First-principles data

monoclinic C₁₃H₉ClFNO (space group Cc, no. 9) by HSE06 -> theoretical energy gap 4.61 eV
tetragonal F₆FeMg₂ (space group P4₂/mnm, no. 136), absolute temperature 300 K by r²SCAN+U -> wavenumber below which vibrational modes carry 50% of the heat current 100 1/cm, wavenumber below which vibrational modes carry 90% of the heat current 247 1/cm
monoclinic CrLi₄Mn₃O₁₆P₄ (space group Pm, no. 6) by r²SCAN+U -> mean Bader charge on lithium atoms 0.91 e, mean Bader charge on manganese atoms 1.60 e, mean Bader charge on chromium atoms 1.55 e, mean Bader charge on phosphorus atoms 3.86 e, mean Bader charge on oxygen atoms -1.59 e
monoclinic Au₂MgMnO₆ (space group C2/c, no. 15) by r²SCAN+U shifted to the HSE06 gap -> theoretical absorption edge offset above Eg 0.08 eV, direct absorption onset at α = 10 μm⁻¹ 2.66 eV, 589 nm absorption coefficient due to k-conserving transitions 0.00 per μm, ideal solar cell efficiency for a 0.5 μm thick absorber with direct absorption only 13.0 %
SrMg4Au2 (space group P42/mnm) by r2SCAN -> volume per atom 22.9 A^3/atom
tetragonal Ba₂Ga₅Ru₂ (space group P4/mmm, no. 123) by r2SCAN -> intraband plasma frequency 3.29 eV, root-mean-square Fermi velocity 6.88 ×10⁵ m/s, ρλ 33.5 ×10⁻¹⁶ Ω m², lowest free-carrier plasma energy 1.92 eV, max. plasma freq. 3.79 eV, resistivity–mean free path product along the best axis 26.0 ×10⁻¹⁶ Ω m²
monoclinic O₅Ti₂V (space group C2/c, no. 15) by r²SCAN+U -> 3d orbital population per Ti atom (occupied states) 1.9, band center ε_3d − E_VBM of occupied Ti states -5.68 eV, 3d orbital population per V atom (occupied states) 3.4, band center ε_3d − E_VBM of occupied V states -1.36 eV, 2p orbital population per O atom (occupied states) 4.9, band center ε_2p − E_VBM of occupied O states -5.13 eV
trigonal InN₆Sc₂Y₃ (space group P3m1, no. 156) by r2SCAN -> directionally averaged hole effective mass (harmonic mean) 0.445 m_0
tetragonal Cu₄Zn₃ (space group I4/mmm, no. 139) by MACE-MPA-0 (machine-learned potential) -> C11 108.9 GPa, C12 115.0 GPa, C13 102.5 GPa, C33 126.4 GPa, C44 75.38 GPa
(100) orthorhombic NiO₅Ti₂ surface (space group Cmcm, no. 63), outermost layer NiO5Ti2, subsurface NiO5Ti2 by r²SCAN+U -> local magnetic moment of the topmost Ni atoms 1.65 μ_B
glassy GeSbSeS (atomic ratio Ge:Sb:Se:S = 30:21:26:23) by r²SCAN+rVV10 (remark: a learned potential made the glass) -> mass density 4.544 g/cm3, elastic modulus 26.7 GPa, average coordination number 2.84, average nearest-neighbor bond length 2.497 Å, energy of formation -0.127 eV atom⁻¹
monoclinic LaO₆RuSrZn (space group Pc, no. 7) by r²SCAN, with HSE06's ε∞ -> static dielectric constant κ 25.6
trigonal MoO₆ScW (space group P3̄1c, no. 163) by r²SCAN+U -> maximum spin moment within an atomic sphere 1.79 μ_B, average spin splitting within 1 eV below the valence band maximum 0.022 eV, average spin splitting within 1 eV above the conduction band minimum 0.027 eV, energy change from the most favourable altermagnetic order to the most favourable competing order 0.2 meV per magnetic atom
rhombohedral Ba₃W₂O₉(112̄3) covered by β-BiF₃(101) by r²SCAN+rVV10 -> work of separation W_sep 0.91 J/m², shortest interatomic distance across the interface 2.09 Å, interface dipole (ID) 1.01 eV
NaV2O4 (space group C2/c) by SCAN -> magnetic moment 0.43 Bohr magnetons per atom
Sr2Ir3PtGe4 (space group P-4m2) by r2SCAN -> heat of formation -0.68 eV atom⁻¹
monoclinic AgInTe₃Zn (space group Cm, no. 8), Sr-on-Ag substitution by HSE06 -> (+/0) defect level above the top of the valence band 1.01 eV, (+/0) defect level below the bottom of the conduction band 0.01 eV
(120) orthorhombic CdMgS₂ surface (space group Pna2₁, no. 33) by r²SCAN+rVV10 -> specific surface energy 0.63 J/m²
(101) tetragonal GdRbTe₄ surface (space group P4/nbm, no. 125), outermost layer Te, subsurface Te and RbGd by r²SCAN+rVV10 -> local magnetic moment of the topmost Gd atoms 7.03 μ_B
HfRu3Ga2 (space group P-3m1), (0001) surface, ending in half a plane of Ru over Ga by r2SCAN -> work function 4.83 eV
rhombohedral GaGeSe (space group R3̄m, no. 166), absolute temperature 600 K by r²SCAN+rVV10 -> median vg (heat carriers, lowest-κ direction) 1.3 km s⁻¹, median τ of heat-carrying phonons along the direction of lowest κ 90 ps
trigonal HgMgS₂ (space group P3m1, no. 156), p-type carriers by r²SCAN + spin-orbit coupling (remark: The undoped crystal's own electrons and holes change the coefficient by 10 μV/K or more up to 10¹⁸ per cm³ at 900 K, and the second set's often at heavier doping and lower temperature too. Those values hang on the gap, and on giving electrons and holes the same relaxation time. r2SCAN usually makes a gap too narrow. HSE06 gives these bands a gap of 1.72 eV) -> highest power factor normalised by the relaxation time at 300 K 12 ×10¹⁰ W/(m K² s), highest power factor normalised by the relaxation time at 600 K 29 ×10¹⁰ W/(m K² s), highest power factor normalised by the relaxation time at 900 K 44 ×10¹⁰ W/(m K² s)
Hf2NiPdCu2Al2 (space group P-4m2) by r2SCAN -> electric field gradient Vzz at Hf -1.58 ×10²¹ V/m², ηQ(Hf) 0.13, absolute value of the nuclear quadrupole coupling constant of hafnium 129 MHz, highest ν_NQR(Hf) 27.6 MHz, electric field gradient Vzz at Ni 0.12 ×10²¹ V/m², ηQ(Ni) 0.00
orthorhombic BPt₂ (space group Pnnm, no. 58), under an applied pressure of 16 GPa by r2SCAN (remark: doubtful) -> lattice parameter a 4.184 Å